Simulation summary

Task: estimate the r²SCAN result for LaYInGa [#216].
Answer: 5d-projected electron count per La site in the occupied bands 2.4, mean energy of the filled lanthanum 5d states measured from the Fermi level -2.13 eV, 4f-projected electron count per La site in the occupied bands 0.2, mean energy of the filled lanthanum 4f states measured from the Fermi level -1.06 eV, 4d-projected electron count per Y site in the occupied bands 1.9 and mean energy of the filled yttrium 4d states measured from the Fermi level -1.84 eV